melilite-type Sr2CoGe2O7
functional: r²SCAN+U and HSE06
maximum polar-mode LO frequency ω_LO: 863 cm-1

Hf2ZrN4 in Cmcm, no. 63
functional: GW (G0W0@HSE06)
calculated smallest valence-to-conduction band separation at the same k-point: 1.16 eV
Z_VBM: 0.78
quasi-particle pole strength at the conduction band bottom: 0.81
bandgap calculated with spin–orbit coupling (SOC): 0.90 eV
calculated lowest direct bandgap including spin-orbit interaction: 1.16 eV

Zr4SnSe8 in R-3m, no. 166
functional: r²SCAN+rVV10
volume: 26 Å3/atom

Pt5Cu4Ga in P4/mmm
functional: r²SCAN
reflectivity at 450 nm: 56 %
reflectivity at 550 nm: 56 %
reflectivity at 633 nm: 60 %
reflectivity at 650 nm: 61 %

Zr2(PO4)3 in Pbcn, no. 60
functional: r²SCAN
ΔE_f: -2.8 eV atom⁻¹

B8 baria, C incorporated on the O sublattice (CO)
functional: r²SCAN with HSE06 band edges
spectral width of the emission at T = 300 K (h⁺ capture, initial q = 0): 0.54 eV

CsNaVTe3 in Cmcm, no. 63
functional: r²SCAN+rVV10
net spin moment: 0.0 μB per atom

ZnSiAsP in Cc, no. 9, calculated at 600 K
functional: r²SCAN
median mean free path (MFP) of heat-conducting phonons: 170 nm
median group velocity v_g of the heat carriers: 3.2 km s⁻¹
median phonon scattering time for heat-carrying modes: 50 ps

VFe2Co in F-43m, no. 216
functional: r²SCAN
free-carrier plasma energy without interband screening: 4.08 eV
lowest plasmon frequency: 15.43 eV
α_s (opaque sample): 40 %
visible light transmittance of a 10 nm film: 14 %
average imaginary part of the interband relative permittivity (800–2500 nm): 41

a-AlHfOx (Al:Hf = 55:45)
functional: r²SCAN
remark: a learned potential made the glass
static relative permittivity: 13.5

dicalcium cuprate (Ca2CuO3) in Immm, no. 71
functional: AM05
bulk elastic modulus: 119 GPa

Sc4GaC2Bi in P-6m2, no. 187
functional: r²SCAN
N(E_F) with SOC: 0.27 per eV per atom